Calculations on AlZr4Mg3 (No. 123) with r²SCAN yield a unit-cell volume of 169.3 Å³ and a number of formula units Z of 1.